Simulation summary

K₄HgAs₂ (R-3m)
functional: DD-RSH-CAM with spin-orbit coupling
calculated band-gap energy: 2.02 eV

szomolnokite (FeSO4·H2O) (C2/c)
functional: DFT-PBEsol
largest site-resolved magnetic moment: 3.31 μB
Js: 0.00 T
E(lowest non-FM order) − E(FM): -31 meV per magnetic atom

Ir2Pt (P-3m1)
functional: DFT-r2SCAN
calculated band-gap energy: 0.00 eV

LiNi2Zn5 (P4/mmm)
functional: DFT-r2SCAN
crystal density: 7.58 g/cc
cohesive energy Ec: 2.46 eV/atom
D(EF): 0.33 per eV per atom

Sr₂MgWO₆ (P2₁/c)
functional: DFT-r2SCAN
energy relative to competing phases: -55 meV/atom

HfSnCl₈ (P-1), superlattice, 2/2 stacking
functional: DFT (LDA)
remark: doubtful
hole effective mass (harmonic mean over directions): 1.884 m0

ordered Sr₀.₇₅Ca₀.₂₅S (Pm-3m)
functional: DFT-PBE
heat of formation: -2.14 eV/atom

ScY2N3 (P-3m1)
functional: MS2
remark: doubtful: the gap is so narrow that the bands may be inverted
hole effective mass (harmonic mean over directions): 0.376 m0

3R-AgInO₂, (0001) plane strained biaxially by +4.5%
functional: DFT-PBEsol
ε⊥ (normal to the (0001) plane): -2.523 %

YCu5S4 (C2/c)
functional: DFT-PBE
magnetic moment: 0.00 Bohr magnetons per atom

GdCo4B4 (P42/n)
functional: a learned potential, quasi-harmonic to first order, on a structure that the potential relaxed and DFT didn't
αL (directional avg., 300 K, ML potential): 7.0 ppm/°C
mean αL (ML potential, 300–1000 K): 8.5 ppm/°C
thermodynamic Grüneisen parameter at 300 K computed with a machine-learned interatomic potential: 1.43
MLIP-predicted isochoric thermal pressure coefficient at 300 K: 4.40 MPa/K
linear thermal expansion coefficient along the a axis at 300 K from a machine-learning potential: 7.7 ppm/°C
linear thermal expansion coefficient along the b axis at 300 K from a machine-learned potential: 7.7 ppm/°C

dolomite-type CaSn(BO₃)₂, temperature: 300
functional: Boltzmann equation in PET-MAD, on a structure that the potential relaxed and DFT didn't
MLIP-BTE ⟨κ_lat⟩ at 300 K: 10.72 W/(m·K)
highest principal lattice thermal conductivity at 300 K from the Peierls–Boltzmann equation with a machine-learned force field: 12.21 W/(m·K)
lattice contribution to the thermal conductivity at 300 K, minimized over direction (Boltzmann equation, ML interatomic potential): 7.74 W/(m·K)
lattice thermal conductivity anisotropy ratio κ_max/κ_min at 300 K (BTE, machine-learned potential): 1.58
mean phonon thermal conductivity κph at 300 K for isotopically pure material (Boltzmann transport, machine-learned force field): 11.01 W/(m·K)
average phonon linewidth-to-frequency ratio at 300 K from the Boltzmann transport equation with a machine-learned interatomic potential: 1.3 %